{"compound": "Pd2Be4Se5S (100)", "space_group": "P-4m2, No. 115", "method": "DFT (r2SCAN)", "surface formation energy [J m-2]": 0.7}
{"compound": "TaLaO4 (110)", "space_group": "Cmc2_1, No. 36", "system": "top layer O, then La", "method": "DFT (r2SCAN)", "surface formation energy [J m-2]": 1.2}
{"compound": "Ga4AlN2As3", "space_group": "R3m", "system": "(11-20) surface, 7.3 Å film", "method": "DFT (LDA)", "remark": "doubtful: it includes the strain energy of another functional's geometry", "surface formation energy [J m-2]": 0.3}
{"compound": "InZn4Cu15 (113)", "space_group": "P4/mmm, No. 123", "method": "DFT (r2SCAN)", "surface formation energy [J m-2]": 1.4}
{"compound": "Mo3PbTe3 (102)", "space_group": "Imma, No. 74", "method": "r2SCAN+rVV10", "surface formation energy [J m-2]": 0.3}
{"compound": "GaInTa2Hf3Si (001)", "space_group": "P2_1/m, No. 11", "method": "DFT (r2SCAN)", "surface formation energy [J m-2]": 1.9}
{"compound": "A15 W3Si", "space_group": "Pm-3n", "system": "(110) surface", "method": "DFT (r2SCAN)", "surface formation energy [J m-2]": 2.7}
{"compound": "CuAg9 (110)", "space_group": "Pmmm, No. 47", "system": "4.6 Å film", "method": "DFT (PBEsol)", "surface formation energy [J m-2]": 1.0}